Calculated properties

We ran r²SCAN on CuAg4 [#139] and found that its reflectance (450 nm) is 64 %, its reflectance (550 nm) is 87 %, its reflectance (633 nm) is 95 % and its reflectance (650 nm) is 96 %.
When Sc4GaTeSe2 [#10] is calculated with r²SCAN, the reflectance (450 nm) is 33 %, the reflectance (550 nm) is 36 %, the reflectance (633 nm) is 42 % and the reflectance (650 nm) is 42 %.
When Sr2IrCuAl4 [#38] is calculated with r²SCAN, the reflectance (450 nm) is 43 %, the reflectance (550 nm) is 45 %, the reflectance (633 nm) is 57 % and the reflectance (650 nm) is 58 %.
We ran r²SCAN on Rh2IrCu [#123] and found that its reflectance (450 nm) is 73 %, its reflectance (550 nm) is 77 %, its reflectance (633 nm) is 78 % and its reflectance (650 nm) is 78 %.
We ran r²SCAN on NiAuZn [Cm] and found that its reflectance (450 nm) is 56 %, its reflectance (550 nm) is 54 %, its reflectance (633 nm) is 58 % and its reflectance (650 nm) is 58 %.
We ran r²SCAN on CaPdIn [#189] and found that its reflectance (450 nm) is 42 %, its reflectance (550 nm) is 59 %, its reflectance (633 nm) is 73 % and its reflectance (650 nm) is 72 %.
We ran r²SCAN on Ca2Rh2ZnAl [#72] and found that its reflectance (450 nm) is 56 %, its reflectance (550 nm) is 57 %, its reflectance (633 nm) is 60 % and its reflectance (650 nm) is 61 %.
We ran r²SCAN on NaEuPt2P2 [#194] and found that its reflectance (450 nm) is 49 %, its reflectance (550 nm) is 51 %, its reflectance (633 nm) is 52 % and its reflectance (650 nm) is 51 %.
When HfIrGe [#189] is calculated with r²SCAN, the reflectance (450 nm) is 46 %, the reflectance (550 nm) is 47 %, the reflectance (633 nm) is 49 % and the reflectance (650 nm) is 49 %.
When BaSrAs3 [Cmmm] is calculated with r2SCAN+rVV10, the reflectance (450 nm) is 35 %, the reflectance (550 nm) is 24 %, the reflectance (633 nm) is 23 % and the reflectance (650 nm) is 24 %.
We ran r²SCAN on Yb3Ge8 [P-1] and found that its reflectance (450 nm) is 51 %, its reflectance (550 nm) is 49 %, its reflectance (633 nm) is 49 % and its reflectance (650 nm) is 49 %.
We ran r2SCAN+rVV10 on Ni2PdSe6 [#12] and found that its reflectance (450 nm) is 64 %, its reflectance (550 nm) is 67 %, its reflectance (633 nm) is 64 % and its reflectance (650 nm) is 64 %.